HSE gives Al2BaSi2O8 (P-3m1, no. 164) a calculated Eg (direct) of 6.00 eV and a calculated SOC-corrected band gap of 6.00 eV.
r2SCAN+rVV10 gives PdGe2Te4 (R-3m, no. 166) a CIE L* of 77, a redness (a*) of 5, a yellowness (b*) of -2 and a CIELAB chroma C* of 5.
r²SCAN gives MoAgNaO4 (Pnma, no. 62) a bulk modulus B0 of 50 GPa.
r2SCAN+rVV10 gives C12H30N2O14 (P-1, no. 2) an EFG Vzz (N) of 1.74 ×10²¹ V/m², a N-site field-gradient asymmetry parameter of 0.06, a N NQCC (absolute value) of 0.858 MHz and a highest N NQR frequency of 0.657 MHz.
r²SCAN gives RuLa2PN (P4/nmm, no. 129) a calculated E_gap of 0.0 eV.
r2SCAN+rVV10 gives Fm-3m NaCl (100) deposited on I-42d MgGeP2 (110) a work of separation W_sep of 0.367 J m-2, a minimum distance across the interface d_min of 2.54 Å and an interface dipole of -1.24 eV.
r²SCAN gives A-type Lu2O3 (P-3m1, no. 164) (temp. 300 K) an a-axis phonon thermal conductivity κph of 5.0 W m⁻¹ K⁻¹, a lattice thermal conductivity along the b axis of 5.0 W m⁻¹ K⁻¹ and a κ_lat (c axis) of 4.6 W m⁻¹ K⁻¹. Experiment gives Lu2O3 (bixbyite, Ia-3) a thermal conductivity of 12.5 W/(m K) (303 K, undoped).
MACE-MPA-0 (machine-learned potential) predicts that ScInSe2O8 (P-3m1) has a min. optical phonon freq. at Γ (imag. as negative) of -74.50 cm⁻¹.
r2SCAN+rVV10 predicts that the (11-1) surface of Ba2SrBeO4 (P21/m) (remark: about 1.3 eV more on a face of like energy; the crystal distorts in a learned potential) has a surface semi-local DFT electron affinity (EA) of -0.31 eV and an E_vac − E_VBM (semilocal DFT) of 2.59 eV.
r2SCAN+rVV10 with HSE06 band edges gives a F(Te) center in ZnTmCsTe3 (Cmcm, no. 63) (at (0, 0.38, 0.55), Wyckoff 8f, defect E_form minimized over allowed chemical potentials) an energy of formation for net charge +1 with the electron chemical potential at the VBM of 0.54 eV, an energy of formation for net charge 0 with the electron chemical potential at the VBM of 2.03 eV and an energy of formation for net charge -1 with the electron chemical potential at the VBM of 3.23 eV.
r²SCAN predicts that La2Pd3AuP4 (P-4m2) has a La-5d N(EF) per eV per La atom of 0.24, a La-4f N(EF) per eV per La atom of 0.088, a Pd-4d N(EF) per eV per Pd atom of 0.22, an Au-5d N(EF) per eV per Au atom of 0.10 and a P-3p N(EF) per eV per P atom of 0.27.
HSE gives a C(P) center in Zn2GeSiP4 (I-4, no. 82) an acceptor ionization energy (-/0) of 0.04 eV and a (-/0) CTL below the CBM of 1.85 eV.